1. Cu4Ag3Sn3 (P3m1, No. 156), -3% (0001) biaxial strain: r²SCAN lattice parameter along the a axis 4.066 Å, c 12.77 Å, calculated density 8.484 g/cc, average nearest-neighbour interatomic distance 2.570 Å, shortest center-to-vertex distance in the Cu coordination polyhedron 2.469 Å, maximum first-shell Cu–neighbour separation r_max 2.796 Å
2. AgLaOS(001)/Ca4Bi2O(001) junction: r2SCAN+rVV10 ideal work of separation 1.13 J m⁻², shortest film–substrate distance 2.76 Å, dipole-induced potential shift at the interface -0.116 eV
3. TiV3Ru4 (Pmmm, No. 47): r²SCAN Re εr at 633 nm wavelength 14, imaginary dielectric function ε2(633 nm) 35
4. BiMnOsO6 (P4_2nm, No. 102): r2SCAN+U Fermi-level density of states g(EF) in the presence of SOC 0.26 per eV per atom
5. Sc2GeO5 (C2/c), +1% uniaxial strain along [010]: HSE06 (remark: doubtful) harmonic mean of the directional hole effective masses 2.669 m_e
6. Cs2FeO4 (Pnma, No. 62): r2SCAN+U and HSE06 wavenumber ν̃ of the most intense IR line 844 cm⁻¹, intensity of the strongest infrared line 611 km/mol, total integrated IR intensity 2147 km/mol, maximum polar LO phonon wavenumber 892 cm⁻¹
7. Na5YMo4O16 (I4_1/a, No. 88): r²SCAN Pugh's ratio B/G 2.33, speed of sound (longitudinal) 4.80 km/s, shear sound velocity 2.51 km/s, Debye sound velocity vD 2.81 km/s, Debye temperature 346 K, theoretical minimum κL 0.94 W/(m K)
8. Li3Sr3La5O12 (Pm): HSE06 net magnetic moment μ 0.00 μB per atom
9. NbVN2 (Pmc2_1, No. 26): MS1 (remark: doubtful: it includes the strain energy of another functional's geometry) formation energy per atom -1.12 eV atom⁻¹
10. RbHoSe4 (P4/nbm, No. 125): r2SCAN+rVV10 formation energy per atom -1.37 eV atom⁻¹
11. CdB2O4 (Cccm), +0.8% uniaxial strain along [100]: r²SCAN minimum optical phonon frequency ω_min at the Γ point (imaginary modes negative) 47.72 cm⁻¹, ε∞ (isotropic average) 3.257, orientationally averaged refractive index in the long-wavelength limit 1.805
12. PuCuSbH (P3m1, No. 156): r2SCAN shifted to the HSE06 gap refractive index for 589 nm light polarised normal to the c axis 4.05, refractive index for 589 nm light polarised parallel to the c-axis 3.50